Compound & Space group & Functional & Result \\
\hline
cubic CuAl3 & Pm-3m, no. 221 & GGA-PBEsol & cell volume V (4 atoms) 59.10 Å³ \\
NaIn4I5 & R-3m & PBEsol0 & unit-cell volume (hexagonal axes, 30 atoms) 1171 Å³ \\